CdZnHfSe4 (I-4) by PBEsol -> cell volume V 377.6 Å³, number of atoms in the cell 14
Y3Zr3IrTe2 (P-62m) by r2SCAN -> cell volume (Z = 1) 220.2 Å³, volume per atom 24.47 Å³
K2Li2SnTe4 (Fmm2) by r2SCAN -> cell volume 1161 Å³, number of formula units Z 4
Rb3AuGe4 (Pmmn) by PBEsol -> volume of the conventional unit cell (Z = 2) 515.7 Å³
YAl2GaN4 (Pmm2) by PET-MAD-S 1.6 (machine-learned potential) -> volume of the unit cell (Z = 1) 98.46 Å³
SrPbSn2O6 (I-42m) by PET-MAD-S 1.6 (machine-learned potential) -> cell volume V (Z = 2) 267.4 Å³, volume per atom 13.37 Å³
LiMgAuSn (F-43m) by r2SCAN+rVV10 -> cell volume V 287.2 Å³, number of atoms in the cell 16, volume per atom 17.95 Å³
lithium niobate-type zinc metagermanate by r2SCAN -> volume of the unit cell (hexagonal axes, 30 atoms) 285.9 Å³
KLiS (P4/nmm) by PET-OMAD-S (machine-learned potential) -> cell volume V 125.9 Å³, number of formula units Z 2
BN (boron nitride) (Amm2) by r2SCAN+D4 -> cell volume V 95.04 Å³, number of formula units Z 6
Y4N2Te3 (C2/m) by r2SCAN+rVV10 -> cell volume 468.2 Å³, number of atoms in the cell 18, volume per atom 26.01 Å³
CaMgIn (Pnma) by r2SCAN -> unit cell volume 330.3 Å³, number of formula units Z 4
RuCo2NiSi8 (Cm) by r2SCAN -> volume of the conventional unit cell 318.6 Å³, number of formula units Z 2
FeAlO4 (P2_1/c) by CHGNet 0.3.0 (machine-learned potential) (remark: not the ground state) -> unit cell volume 116.7 Å³, number of atoms in the cell 12
ordered CdS0.5Se0.25Te0.25 (P4mm) by rev-vdW-DF2 -> unit cell volume 186.7 Å³, number of atoms in the cell 8, volume per atom 23.34 Å³
SnGe4S5 (Immm) by PET-MAD-S 1.6 (machine-learned potential) -> cell volume 418.7 Å³, number of formula units Z 2, volume per atom 20.94 Å³
CaLuCrO4 (Cmcm) by PBE+U -> unit cell volume 338.0 Å³, number of formula units Z 4, volume per atom 12.07 Å³
Mg2IrGa (Fm-3m) by r2SCAN -> unit cell volume (Z = 4) 253.4 Å³
Rb3TlAs2 (Ibam) by r2SCAN+rVV10 -> volume of the unit cell 884.6 Å³, number of formula units Z 4
Cd3HgSe4 (Pm-3m) by r2SCAN+D3(BJ) -> cell volume 182.6 Å³, number of formula units Z 1, volume per atom 22.83 Å³
ScS2 (C2/m) by SevenNet-0 (machine-learned potential) -> unit cell volume (12 atoms) 238.7 Å³
Mg7Sn8GeF48 (R-3) by r2SCAN -> unit cell volume (hexagonal axes) 2619 Å³, number of atoms in the cell 192
beta-bismuth ferrite by HSE06 -> unit-cell volume (20 atoms) 238.0 Å³
RhSn2 (Fm-3m) by r2SCAN -> volume of the conventional unit cell (Z = 4) 256.4 Å³